{"formula": "orthorhombic TbNiGa4 intermetallic", "sg": "Cmcm, #63", "xc": "DFT-r2SCAN", "average Bader volume per Tb atom [Å^3]": 17.0, "average Bader volume per Ni atom [Å^3]": 14.5, "average Bader volume per Ga atom [Å^3]": 17.3}
{"formula": "tetragonal TiVCo2 intermetallic", "sg": "P4/mmm, #123", "xc": "DFT-r2SCAN", "average Bader volume per Ti atom [Å^3]": 9.6, "average Bader volume per V atom [Å^3]": 10.6, "average Bader volume per Co atom [Å^3]": 15.3}
{"formula": "Ag3ZrBr2Cl6", "sg": "C2/m", "xc": "r2SCAN+rVV10", "average Bader volume per Ag atom [Å^3]": 18.8, "average Bader volume per Zr atom [Å^3]": 11.7, "average Bader volume per Br atom [Å^3]": 32.5, "average Bader volume per Cl atom [Å^3]": 27.9}
{"formula": "triclinic C12H12Cl3NO2", "sg": "P-1, #2", "xc": "r2SCAN+rVV10", "average Bader volume per C atom [Å^3]": 8.0, "average Bader volume per H atom [Å^3]": 6.7, "average Bader volume per O atom [Å^3]": 17.4, "average Bader volume per N atom [Å^3]": 10.5, "average Bader volume per Cl atom [Å^3]": 27.2}